LiV2O4 (R-3m) | r²SCAN+U | formation energy: -2.49 eV per atom
AuCu2In (P4/mmm) | PET-OMAD-S (machine-learned potential) | formation energy: -0.05 eV per atom
Sr7PoBr12 (R-3) | r²SCAN+rVV10 | formation energy: -2.27 eV per atom
Ca3As2P (P-62m) | r²SCAN+rVV10 | formation energy: -1.29 eV per atom
RuIrSi2 (Cm) | DFT-r2SCAN | formation energy: -0.59 eV per atom
PtGaSe (Pca2_1) | DFT-r2SCAN | formation energy: -0.47 eV per atom
BaSrNiWO6 (F-43m) | r²SCAN+U | formation energy: -2.61 eV per atom
SrCu2RhN3 (Pm) | DFT-r2SCAN | formation energy: -0.15 eV per atom
C20H22F4I2N4O2 (P-1) | r²SCAN+rVV10 | formation energy: -0.29 eV per atom
(NH4)3(HSO4)(SO4) (C2) | r²SCAN+rVV10 | formation energy: -0.96 eV per atom [experiment: (NH4)3(HSO4)(SO4) (C2/c): formation enthalpy -2207 kJ/mol (298 K)]
Bi4Ti3O12 (bismuth titanate) (I4/mmm) | DFT-r2SCAN (remark: doubtful: it includes the strain energy of another functional's geometry) | formation energy: -2.28 eV per atom
Cs4TlAg3F12 (Im-3m) | DFT-r2SCAN | formation energy: -2.20 eV per atom
ordered Mg0.5Hg0.5S (I-42d) | DFT-r2SCAN | formation energy: -0.94 eV per atom
Mo4IrRhNi2 (P4/mmm) | DFT-PBEsol | formation energy: -0.11 eV per atom
Li3CuF6 (R-3) | DFT-r2SCAN | formation energy: -2.59 eV per atom
Li2SnGeSe2S2 (Cm) | DFT-PBEsol | formation energy: -0.75 eV per atom